Computed values

| Formula | Space group | Case | Theory | Remark | Defect formation energy [eV] |
|---|---|---|---|---|---|
| FeWNb$_{14}$ | No. 123 | neutral missing Nb atom ($\mathrm{v_{Nb}}$) (site 4 of 5), 32-atom cell, from the pure elements | hybrid DFT (HSE06) | doubtful: it includes the strain energy of another functional's geometry | 1.30 |